| Compound | Space group | Method | Remark | Formation energy referenced to the C2/m phases of KC2N2I and KC2N2Br [meV atom⁻¹] |
|---|---|---|---|---|
| K2C4N4IBr | C2/m | GGA-PBEsol | doubtful: the cell and its end members may not have kept one structure | 0.793 |